Computed values

HSE run on Co2Pd2Ni5 [C2/m] (remark: doubtful: the cell isn't fully relaxed) finished: total magnetic moment = 9.09 μB per formula unit
LDA run on YPbSnGe [Cmcm, no. 63] finished: total magnetic moment = 0.00 μB per formula unit
r2SCAN+rVV10 run on Bi4As2S3 [P-3m1, no. 164] finished: total magnetic moment = 0.00 μB per formula unit
MS-B86bl run on CoRh [Pnma, no. 62] (remark: another spin order may be lower) finished: total magnetic moment = 2.31 μB per formula unit